DFT results

- HfFe2 in Fd-3m: PET-OMat-S (machine-learned potential) unit cell volume 335.1 Å³, number of atoms in the cell 24, volume per atom 13.96 Å³
- MoIr6Ga in P4/mmm: HSE06 hybrid DFT unit cell volume 112.9 Å³, number of atoms in the cell 8